Computed values

compound, space group, case, theory, remark, result
CsBrF, I4/mmm, -, HSE, -, theoretical band gap 3.9 eV
tetragonal Cu₂MoSe₄, P4̄2m, "As on the Se site, in the growth environment that most promotes this defect", r²SCAN+rVV10 with HSE06 band edges, -, formation energy with Fermi level in mid gap 1.28 eV
monoclinic LiCaGaN₂, P2₁/c, -, r²SCAN, -, "rms displacement at 298 K (Li, a) 0.093 Å; rms displacement at 298 K (Li, b) 0.109 Å; rms displacement at 298 K (Li, c) 0.094 Å; rms displacement at 298 K (Ca, a) 0.078 Å; rms displacement at 298 K (Ca, b) 0.073 Å; rms displacement at 298 K (Ca, c) 0.070 Å"
orthorhombic Zr₂CoB₆, Pbam, -, r²SCAN, "metallic, and in good metals electrons carry most of the heat", bulk over shear modulus 1.18; longitudinal sound speed 9.11 km/s; transverse sound speed 5.74 km/s; mean sound speed 6.32 km/s; Debye temperature 894 K; minimum lattice thermal conductivity 2.6 W/(m K)
triclinic C₁₀H₁₈CaO₅, P1̄, -, r²SCAN+rVV10, -, "electrons per atom (filled shells, H 1s) 0.7; band centre from the valence band top (filled shells, H 1s) -4.13 eV; electrons per atom (filled shells, C 2p) 2.8; band centre from the valence band top (filled shells, C 2p) -3.88 eV; electrons per atom (filled shells, O 2p) 4.8; band centre from the valence band top (filled shells, O 2p) -2.57 eV"
anti-CdI2-type Ti₂O, -, -, r²SCAN, -, rms displacement along one axis at 298 K (Ti) 0.058 Å; rms displacement along one axis at 298 K (O) 0.065 Å
orthorhombic CrPO₄, Pnma, -, r²SCAN + SOC, -, "orbital moments (spins along c, Cr) -0.028 μB; orbital moments (spins along a, Cr) -0.029 μB"
triclinic C₁₁H₉ClN₂O₂, P1̄, -, r²SCAN+rVV10, -, electron density of states mass 4.8 m_e; effective density of conduction states at 300 K 2.7e+20 per cm³; distance to the next conduction band 0.17 eV; hole mass 5.7 m_e; hole density of states mass 6.2 m_e; effective density of valence states at 300 K 3.8e+20 per cm³
tetragonal ZnMnSnO₄, P4₁22, at a temperature of 300 K, r²SCAN+U, -, frequency below which heat is carried in 100 nm grains (50%) 62 cm-1; frequency below which heat is carried in 100 nm grains (90%) 154 cm-1
orthorhombic Ca₂RhO₃, Immm, -, r²SCAN, -, spin polarisation of current -99 %
tetragonal CaCuO₂, P4/mmm, uniaxial strain ε = -1.5% along [110], r²SCAN, -, mean transverse strain 0.330 %
rhombohedral Sc₃IrO₆, R3̄, p-type conduction, HSE06 + SOC, "The holes are so heavy that they may hop rather than move in bands, which the calculation assumes", highest power factor over relaxation time (300 K) 4.0 ×10¹⁰ W/(m K² s); highest power factor over relaxation time (600 K) 2.6 ×10¹⁰ W/(m K² s); highest power factor over relaxation time (900 K) 1.8 ×10¹⁰ W/(m K² s)
tetragonal PtSnO₄, I4₁md, spin polarization neglected, r²SCAN+rVV10, -, density 9.17 g/cm³; cohesive energy 4.79 eV/atom
monoclinic ordered IrSn₀.₂₅Si₀.₇₅, Pm, -, r²SCAN, -, states at the Fermi level per eV per atom of its element (Ir 5d) 0.56; states at the Fermi level per eV per atom of its element (Sn 5s) 0.072; states at the Fermi level per eV per atom of its element (Sn 5p) 0.35; states at the Fermi level per eV per atom of its element (Si 3p) 0.26
trigonal AcCuTeO₆, P312, "neutral O monovacancy, 27 atoms per supercell", HSE, doubtful: two programs disagree under PBEsol, theoretical gap between filled and empty levels 2.411 eV; net spin moment of the cell 4 μB; largest spin moment on one atom 1.117 μB
Rb6Ba4Cu12Se13, Im-3, -, r²SCAN+rVV10 shifted to the HSE06 gap, -, direct absorption at 589 nm 4.0 per μm; efficiency of an ideal solar cell 0.5 μm thick by direct absorption 26.0 %
monoclinic Na₃FeS₃, P2₁/c, at a temperature of 300 K, r²SCAN, -, frequency below which heat is carried (50%) 39 cm-1; frequency below which heat is carried (90%) 123 cm-1
CaPt2AlSi, P4/nmm, -, r²SCAN, -, formation energy -1.1 eV per atom
tetragonal InAlB₂Sb₄, I4̄2m, -, HSE, doubtful: the gap is so narrow that the bands may be inverted, hole mass (harmonic mean over directions) 0.124 m_e
monoclinic C₁₄H₁₄MnN₂O₅S₂, C2/c, -, r²SCAN+rVV10, -, elastic constant (C44) 6.7 GPa; elastic constant (C55) 14.5 GPa; elastic constant (C66) 4.7 GPa; elastic constant (C15) 12.9 GPa; elastic constant (C25) -2.2 GPa; elastic constant (C35) 2.1 GPa
monoclinic Ge₃SeS₂, P2₁/m, -, r²SCAN+rVV10, -, elastic constant (C11) 43.9 GPa; elastic constant (C12) 19.8 GPa; elastic constant (C13) 14.6 GPa; elastic constant (C22) 93.8 GPa; elastic constant (C23) 28.7 GPa; elastic constant (C33) 37.4 GPa
monoclinic SnZnSe₂, Cm, -, r²SCAN, -, formation energy -0.5 eV per atom
NbCo4Cu, F-43m, -, r²SCAN, -, elastic constant (C11) 250 GPa; elastic constant (C12) 161 GPa; elastic constant (C44) 73.2 GPa
hexagonal BaRh₂Mg₃, P6/mmm, -, SevenNet-0 (machine-learned potential), doubtful: it relaxed to a cell whose proportions differ from the given one's by over 8%, formation energy -0.3 eV per atom